Computed values

DFT (r2SCAN) run on orthorhombic Mo3O12Y2 (space group Pbcn, no. 60), (011) facet, terminated by O (out of 3 O) over O, MoO, O, O, O, 2 O (out of 3 O) and O finished: outward relaxation of surface O atoms relative to the slab center = -1.79 angstrom
DFT (r2SCAN) run on TmCo3B2 (space group P6/mmm), (11-20) surface, ending in half a plane of Co over TmCoB2 finished: outward relaxation of surface Co atoms relative to the slab center = -0.10 angstrom